Computed values

Hf₆MnFe₅ (space group Immm)
functional: r2SCAN
ρλ figure of merit along the worst transport axis: 22.8 ×10⁻¹⁶ Ω m²

SrIn₂NpF₈ (space group Pmmm)
functional: r2SCAN
Np magnetic moment: 2.62 Bohr magnetons

YGaF₆ (space group Fm-3m), +1% isotropic strain within the (001) plane
functional: HSE06
calculated E_g: 8.86 eV

AmCmZr₂O₇ (space group Imma)
functional: r2SCAN
volume per atom: 13.8 Å^3/atom

V₃Fe₄Zn (space group R-3m)
functional: r2SCAN
intraband plasma frequency: 3.15 eV
Fermi-surface rms average of v_F: 2.43 ×10⁵ m/s
resistivity–mean free path product (ρλ): 13.6 ×10⁻¹⁶ Ω m²
lowest Drude plasma frequency: 3.11 eV
maximum plasma frequency: 3.17 eV
resistivity–mean free path product along the best axis: 13.1 ×10⁻¹⁶ Ω m²

C₆H₂Br₂N₂O (space group P2₁2₁2₁), P = 4 GPa
functional: rev-vdW-DF2
remark: doubtful
harmonic average of the effective mass of holes over crystal directions: 5.292 m_e

Na₄Ti₅O₁₂ (space group C2/m)
functional: r2SCAN
ratio of bulk modulus to shear modulus: 1.61
compressional wave velocity: 6.88 km s⁻¹
sound velocity v_T (shear mode): 4.01 km s⁻¹
average sound velocity: 4.45 km s⁻¹
Debye temperature: 585 K
minimal lattice thermal conductivity (k_min): 1.6 W m⁻¹ K⁻¹

CeNiSn2 (space group Cmcm)
functional: r2SCAN
Ce 5d contribution to N(E_F) in states per eV per Ce atom: 0.58
Ce 4f contribution to N(E_F) in states per eV per Ce atom: 0.50
Ni 3d contribution to N(E_F) in states per eV per Ni atom: 0.49
Sn 5s contribution to N(E_F) in states per eV per Sn atom: 0.031
Sn 5p contribution to N(E_F) in states per eV per Sn atom: 0.24

ScZr₂ (space group C2/m)
functional: r2SCAN
mean Bader effective charge Q_B of Sc: 1.03 e
mean Bader effective charge Q_B of Zr: -0.51 e

CsAg₂PS₄ (space group I-42m)
functional: PBEsol
m_e*: 0.23 m_e

MoMn2P12 (space group C2/c)
functional: r2SCAN
rms atomic displacement of molybdenum per Cartesian direction at 0 K: 0.030 Å
rms atomic displacement of manganese per Cartesian direction at 0 K: 0.033 Å
rms atomic displacement of phosphorus per Cartesian direction at 0 K: 0.043 Å

Hf2TiNb3O9N3 (space group P21)
functional: HSE06
calculated band gap with SOC: 3.56 eV
density ρ: 7.41 g/cm^3
formation energy with respect to competing phases: 69 meV/atom

LuAuO₂ (space group R-3m)
functional: r2SCAN
enthalpy of formation: -2.45 eV atom⁻¹

Ba2MgAu4Sb3 (space group P-4m2)
functional: r2SCAN+rVV10
ρλ figure of merit along the worst transport axis: 49.6 ×10⁻¹⁶ Ω m²

Y3Bi5O12 (space group I-43m)
functional: r2SCAN
hull distance: 0.0 meV/atom
cohesive energy per atom: 5.17 eV atom⁻¹
density ρ: 7.53 g/cm^3
SOC-corrected formation energy: -2.182 eV atom⁻¹

NaLiH2 (space group R-3m)
functional: r2SCAN
magnitude of e²qQ/h at the Li site: 0.074 MHz
highest nuclear quadrupole resonance frequency of lithium: 0.037 MHz
hydrogen electric field gradient (V_zz): 0.00 ×10²¹ V/m²

AgSnVO5 (space group C2/c)
functional: r2SCAN
valence-band separation E_v1 − E_v2: 0.13 eV

Zr₈Ta (space group I4/mmm)
functional: r2SCAN
unscreened Drude plasma energy: 5.17 eV
smallest principal Drude plasma energy ħω_p: 5.10 eV
lowest volume plasmon energy E_p: 8.23 eV
plasmonic quality factor −ε_1/ε_2 at 633 nm: 0.34
α_s (opaque sample): 36 %
T_vis of a 10 nm film: 25 %

VPd4Au3 (space group Fmmm)
functional: MS1
density of states within about 0.4 eV of the Fermi energy: 0.701 states/eV per atom
maximum site-projected spin moment: 1.795 Bohr magnetons

Ti₂Ru₂CoCuAl₂ (space group I-4)
functional: AM05
density of states within about 0.4 eV of the Fermi energy: 0.466 states/eV per atom

RbBiHgI₆ (space group P312)
functional: r2SCAN+rVV10
band center ε_5d − E_VBM of occupied Hg states: -5.78 eV
iodine 5p occupation number per atom: 5.4
band center ε_5p − E_VBM of occupied I states: -1.11 eV

Cu₂TeBr₆ (space group R-3)
functional: r2SCAN+D3(BJ)
bulk elastic modulus: 18 GPa

CaLaPrZn (space group I4/mmm)
functional: HSE06
calculated E_g: 0.00 eV

Pd₇Se₂(001) contact on Ge(110)
functional: r2SCAN+rVV10 with HSE06 band edges
remark: this method failed a lab check: a barrier's change between two metals on one substrate
electron injection barrier: 0.71 eV
hole injection barrier: -0.04 eV

GaSb/In0.8125Al0.1875As on GaSb(001)
functional: HSE06 + spin-orbit coupling
conduction band offset (In₀.₈₁₂₅Al₀.₁₈₇₅As relative to GaSb): -0.659 eV
valence band offset (GaSb relative to In₀.₈₁₂₅Al₀.₁₈₇₅As): 0.618 eV
calculated bandgap of GaSb: 0.589 eV
calculated bandgap of In₀.₈₁₂₅Al₀.₁₈₇₅As: 0.548 eV

Rh₂In₂Ga (space group Immm)
functional: r2SCAN
real part of the relative permittivity at 633 nm: -2.5
Im(ε) at 633 nm: 10

Sr₂Mg(BO₃)₂ (space group C2/m)
functional: HSE06
ion-clamped dielectric constant: 2.95
refractive index: 1.72
refractive index anisotropy (Δn): 0.087
normal-incidence reflectance below the band gap: 0.070
α_el: 11.7 Å³ per formula unit

Ca₂PdSi₂ (space group C2/m)
functional: r2SCAN
shortest Si–Si distance: 2.41 Å
shortest Pd–Si distance: 2.52 Å
shortest Ca–Si distance: 3.03 Å

LiSr₂(CN₂)Br₃ (space group Fd-3m), Tm atom occupying a Sr lattice site
functional: DD-RSH-CAM
remark: 4f levels left out
(-/+) defect level above the top of the valence band: 5.56 eV
(-/+) defect level below the bottom of the conduction band: 1.15 eV
(3-/-) defect level above the top of the valence band: 6.26 eV
(3-/-) defect level below the bottom of the conduction band: 0.44 eV

C₁₂H₉CdN₃O₄ (space group P-1)
functional: r2SCAN+rVV10
m_e* (DOS): 6.4 m_e
effective density of states for electrons at T = 300 K: 4e+20 cm^-3
gap to the next-higher conduction band: 0.10 eV
valence-band hole effective mass: 18 m_e
valence band DOS mass: 13 m_e
valence band effective density of states N_v at 300 K: 1.1e+21 cm^-3

TiIrGe (space group Ima2)
functional: r2SCAN+DMFT at 600 K with a fixed double counting
proportion of states on the magnetic ions at the poorer edge of the DMFT band gap, defined as 0 if the gap is absent or set by a broad band: 0.00 %

Hf3Zr3RhBi2 (space group P-62m)
functional: r2SCAN
bismuth 6s occupation number per atom: 1.6
occupied Bi 6s band center relative to the Fermi level: -11.86 eV
bismuth 6p occupation number per atom: 3.6
occupied Bi 6p band center relative to the Fermi level: -3.64 eV